Task: estimate the GGA-PBEsol result for Ni₂₄OsSi₇ in Pm3̄m.
Answer: unit cell volume (32 atoms) 336.0 Å³ and volume per atom 10.50 Å³

Q: What does HSE give for SrGa₂Se₂Te₂ in Cccm?
A: The volume of the conventional unit cell (Z = 4) is 860.6 Å³ and the volume per atom is 30.74 Å³.

Q: What does r²SCAN give for Ba₃TiO₅ in I4/mcm?
A: The cell volume V is 635.4 Å³ and the number of atoms in the cell is 36.

Task: estimate the PET-OMAD-S (machine-learned potential) result for MgZnAl in Cmcm.
Answer: cell volume V 212.2 Å³ and number of formula units Z 4

Q: What does SevenNet-0 (machine-learned potential) give for RhNiP in P6̄2m?
A: The volume of the conventional unit cell is 109.4 Å³ and the number of formula units Z is 3.

Task: estimate the SCAN+rVV10 result for NaCl-type YAs.
Answer: unit cell volume (8 atoms) 195.2 Å³

Task: estimate the r²SCAN result for CdZnO2 in Pmc21.
Answer: volume of the unit cell 328.3 Å³, number of formula units Z 6 and volume per atom 13.68 Å³

Q: What does HSE give for BaRh2Zn in R-3m?
A: The unit cell volume (hexagonal axes, 12 atoms) is 281.6 Å³.

Task: estimate the SevenNet-0 (machine-learned potential) result for Ni₅Ge in P2/m.
Answer: volume of the unit cell 67.09 Å³ and number of atoms in the cell 6

Q: What does MACE-MPA-0 (machine-learned potential) give for ZnHgSSe in P3m1?
A: The unit cell volume (4 atoms) is 101.4 Å³ and the volume per atom is 25.34 Å³.

Q: What does r²SCAN give for ThMgAl₄₄Si₁₄ in P4/m?
A: The conventional cell volume (Z = 1) is 955.8 Å³.

Task: estimate the PET-OMAD-S (machine-learned potential) result for AlNbO₄ in P2/c.
Answer: unit cell volume (Z = 2) 120.4 Å³

Task: estimate the GGA-PBEsol result for Sc₅In₄Ga in P4/mmm.
Answer: unit cell volume (10 atoms) 208.8 Å³

Q: What does r²SCAN give for FrCsAu₆Se₄ in C2/m?
A: The cell volume is 765.5 Å³ and the number of atoms in the cell is 24.

Task: estimate the GFN1-xTB (tight binding) result for wurtzite InP.
Answer: cell volume (Z = 2) 106.8 Å³

Task: estimate the HSE result for Ba₄CuAuSb₂ in P4/mmm.
Answer: cell volume 282.1 Å³ and number of atoms in the cell 8

Task: estimate the GGA-PBEsol result for SrSbH in R3m.
Answer: unit cell volume (hexagonal axes) 226.4 Å³ and number of formula units Z 3

Q: What does r²SCAN give for RuRhAl₄ in P4/mmm?
A: The volume of the unit cell is 83.04 Å³ and the number of atoms in the cell is 6.

Q: What does PET-MAD-S 1.6 (machine-learned potential) give for LaAsSe₃ in P2₁/m?
A: The unit-cell volume (10 atoms) is 258.4 Å³ and the volume per atom is 25.84 Å³.

Q: What does LAK give for V₂NbN₃ in P6̄?
A: The cell volume V (Z = 1) is 62.29 Å³.

Q: What does rVV10 give for L12 LaPd3 in Pm-3m?
A: The volume of the unit cell is 78.00 Å³, the number of atoms in the cell is 4 and the volume per atom is 19.50 Å³.

Q: What does GGA-PBEsol give for AgAlSSe in Cc?
A: The unit cell volume is 356.3 Å³ and the number of atoms in the cell is 16.

Q: What does optB88-vdW give for WPd₄ in R3̄m?
A: The unit cell volume (hexagonal axes, 15 atoms) is 230.7 Å³ and the volume per atom is 15.38 Å³.

Task: estimate the GGA-PBEsol result for CaMg₂P₂ in P3̄m1.
Answer: cell volume 105.6 Å³, number of formula units Z 1 and volume per atom 21.13 Å³